Within r²SCAN+rVV10, AgTe2S [Cm, monoclinic] is found to have a formation energy relative to the convex hull of 85 meV/atom, a cohesive energy of the solid of 2.78 eV atom⁻¹, a total density of states (TDOS) at EF of 0.32 per eV per atom, a bare electronic specific heat coefficient γ of 3.04 mJ/(mol K²), a volumetric mass density of 6.34 g cm⁻³ and a spin-orbit-corrected formation energy per atom of 0.035 eV atom⁻¹.

Within r²SCAN+rVV10, AgRh5Ba12 [C2/m, monoclinic] is found to have a formation energy relative to the convex hull of 40 meV/atom, a cohesive energy of the solid of 3.44 eV atom⁻¹, a total density of states (TDOS) at EF of 0.72 per eV per atom, a bare electronic specific heat coefficient γ of 30.6 mJ/(mol K²) and a volumetric mass density of 4.92 g cm⁻³.